First-principles data

When NiO$_{5}$Ti$_{2}$ (#63) is calculated with r²SCAN+U, the elastic stiffness C11 is 349 GPa, the elastic stiffness C12 is 159 GPa, the elastic stiffness C13 is 118 GPa, the elastic stiffness C22 is 285 GPa, the elastic stiffness C23 is 107 GPa and the elastic stiffness C33 is 283 GPa. We ran r2SCAN on MgRh$_{6}$Ru (#123) and found that its elastic stiffness C11 is 379 GPa, its elastic stiffness C12 is 174 GPa, its elastic stiffness C13 is 168 GPa, its elastic stiffness C33 is 357 GPa, its elastic stiffness C44 is 156 GPa and its elastic stiffness C66 is 181 GPa. When O$_{9}$Ti$_{3}$V$_{2}$ (#15) is calculated with r²SCAN+U, the elastic stiffness C46 is 10.4 GPa. We ran r2SCAN on Ir$_{4}$Mg$_{3}$Nb (#123) and found that its elastic stiffness C11 is 343 GPa, its elastic stiffness C12 is 94.5 GPa, its elastic stiffness C13 is 135 GPa, its elastic stiffness C33 is 280 GPa, its elastic stiffness C44 is 108 GPa and its elastic stiffness C66 is 85.1 GPa. When SrNbSi2O7 (C2) is calculated with r2SCAN, the elastic stiffness C46 is 26.7 GPa. When F$_{12}$Fe$_{2}$Pb$_{3}$ (#2) is calculated with r²SCAN+U, the elastic stiffness C24 is 6.8 GPa, the elastic stiffness C25 is 1.9 GPa, the elastic stiffness C26 is 7.0 GPa, the elastic stiffness C34 is -11.6 GPa, the elastic stiffness C35 is 6.9 GPa and the elastic stiffness C36 is 4.0 GPa. When Ni$_{2}$PtS$_{6}$ (#12) is calculated with r²SCAN+rVV10, the elastic stiffness C46 is 8.7 GPa. We ran r2SCAN on HfTi3N2 (Amm2) and found that its elastic stiffness C11 is 438 GPa, its elastic stiffness C12 is 103 GPa, its elastic stiffness C13 is 114 GPa, its elastic stiffness C22 is 388 GPa, its elastic stiffness C23 is 108 GPa and its elastic stiffness C33 is 413 GPa.